Compound; Symmetry; Case; Functional; Remark; Result
SnIn2O5; No. 63; Mg substitutional on In; DD-RSH-CAM; -; "acceptor ionization energy (1-/0) 2.23 eV; (1-/0) charge transition level below the CBM 2.01 eV"
AlLiK2P2; No. 72; Mg substitutional on Al; r²SCAN with HSE06 band edges; further charges may be stable; "acceptor ionization energy (1-/0) 0.01 eV; (1-/0) charge transition level below the CBM 2.64 eV"
α-NaSbS2; -; H in an interstitial position; r²SCAN with HSE06 band edges; -; "(1-/1+) charge transition level above the VBM 0.78 eV; (1-/1+) charge transition level below the CBM 0.79 eV"
rutile SnO2; P42/mnm; Ga on Sn's site next to Nb on Sn's site; HSE06; -; "(0/1+) charge transition level above the VBM 0.34 eV; donor ionization energy (0/1+) 2.50 eV"
Zr18.18Al18.18O63.64 glass (at.%); -; Sc substitutional on Al, site-to-site average; r2SCAN; "the same calculation in HSE06 failed its lab check; a learned potential made the glass"; "(0/1+) charge transition level above the VBM 0.12 eV; acceptor ionization energy (1-/0) 3.84 eV"
SrSeO3; No. 14; N substitutional on O, Wyckoff position 4e at (0.35, -0.06, 0.77); HSE06; -; "acceptor ionization energy (1-/0) 2.06 eV; (1-/0) charge transition level below the CBM 3.82 eV"
MgCa2BaSi2O8; No. 147; F substitutional on O, 2d position, fractional coordinates 1/3, 2/3, 0.01; HSE06; -; "(1-/1+) charge transition level above the VBM 5.45 eV; (1-/1+) charge transition level below the CBM 1.48 eV"
trirutile-type Li2GeF6; -; S substitutional on F, 8j site at (0.31, 0.31, 0.35); DD-RSH-CAM; further charges may be stable; "acceptor ionization energy (1-/0) 8.87 eV; (1-/0) charge transition level below the CBM 4.81 eV"